DFT results

| Compound | Symmetry | Functional | Result |
|---|---|---|---|
| Ca2Zn2GeSn | P-6m2 | optB88-vdW | unit cell volume 142.2 Å³; number of formula units Z 1 |
| PbSn2ZnS4 | P4mm | DFT (PBEsol) | unit cell volume (Z = 1) 181.6 Å³; volume per atom 22.70 Å³ |
| Hf5Cu | P4/mmm | MACE-MPA-0 (machine-learned potential) | unit cell volume 123.2 Å³; number of formula units Z 1 |
| Tl2BiOF5 | I4mm | DFT (LDA) | unit cell volume 319.6 Å³; number of atoms in the cell 18 |
| AuSbTeSe | R3m | PET-OMAD-S (machine-learned potential) | unit cell volume (hexagonal axes, 12 atoms) 290.7 Å³ |
| Ga5N2As3 | I-4m2 | r2SCAN+D3(BJ)-ATM | unit cell volume (20 atoms) 345.4 Å³ |
| Zr4C2AsSe | P-6m2 | DFT (PBEsol) | unit cell volume (8 atoms) 128.0 Å³; volume per atom 15.99 Å³ |
| PtSnSb | P213 | DFT (PBEsol) | unit cell volume (12 atoms) 273.0 Å³ |
| Ca2Cu3O5 | Cmmm | DFT (r2SCAN) | unit cell volume (20 atoms) 234.8 Å³; volume per atom 11.74 Å³ |
| Ru3Ir | Pmm2 | DFT (PBEsol) | unit cell volume (Z = 1) 53.93 Å³ |
| InAlTe2 | I4/mcm | WC | unit cell volume 461.5 Å³; number of formula units Z 4 |
| Tb2CoGa8 | P4/mmm | DFT (r2SCAN) | unit cell volume (Z = 1) 194.8 Å³; volume per atom 17.71 Å³ |
| ScAlN2 | R-3m | DFT (PBE) | unit cell volume (hexagonal axes) 240.1 Å³; number of formula units Z 6; volume per atom 10.00 Å³ |
| AgAlSiTe4 | I-4 | hybrid DFT (HSE06) | unit cell volume 433.7 Å³; number of atoms in the cell 14; volume per atom 30.98 Å³ |
| HgBe7Te8 | F-43m | r2SCAN+rVV10 | unit cell volume 1536 Å³; number of atoms in the cell 64 |
| Zr4Ru | R-3m | DFT (PBEsol) | unit cell volume (hexagonal axes) 296.4 Å³; number of formula units Z 3 |